DFT results

CeCu2Sn2 [I4/mmm, No. 139] by PBEsol (remark: another spin order may be lower) -> total spin moment 0.71 μB/formula unit
Na2BiNbO6 [R3, No. 146] by r2SCAN -> magnetic moment 0.00 μB/formula unit